DFT results

[r2SCAN meta-GGA] SrSc3(BO3)4 [R32]: vibrational free energy at 50 K = 91 meV atom⁻¹, vibrational free energy at 100 K = 90 meV atom⁻¹, vibrational free energy at 200 K = 83 meV atom⁻¹, vibrational free energy at 298 K = 69 meV atom⁻¹, vibrational free energy at 600 K = -6 meV atom⁻¹, vibrational free energy at 1000 K = -155 meV atom⁻¹
[r2SCAN+rVV10] BaS₃ [Aea2]: vibrational free energy at 50 K = 33 meV atom⁻¹, vibrational free energy at 100 K = 28 meV atom⁻¹, vibrational free energy at 200 K = 6 meV atom⁻¹, vibrational free energy at 298 K = -27 meV atom⁻¹, vibrational free energy at 600 K = -168 meV atom⁻¹, vibrational free energy at 1000 K = -415 meV atom⁻¹
[r2SCAN meta-GGA] Cd₂OSe [Cmc2₁]: vibrational free energy at 50 K = 32 meV atom⁻¹, vibrational free energy at 100 K = 26 meV atom⁻¹, vibrational free energy at 200 K = 2 meV atom⁻¹, vibrational free energy at 298 K = -32 meV atom⁻¹, vibrational free energy at 600 K = -177 meV atom⁻¹, vibrational free energy at 1000 K = -430 meV atom⁻¹
[r2SCAN+U] Sr₁₀FeRu₄O₂₀ [I4/m]: vibrational free energy at 50 K = 53 meV atom⁻¹, vibrational free energy at 100 K = 51 meV atom⁻¹, vibrational free energy at 200 K = 39 meV atom⁻¹, vibrational free energy at 298 K = 18 meV atom⁻¹, vibrational free energy at 600 K = -84 meV atom⁻¹, vibrational free energy at 1000 K = -277 meV atom⁻¹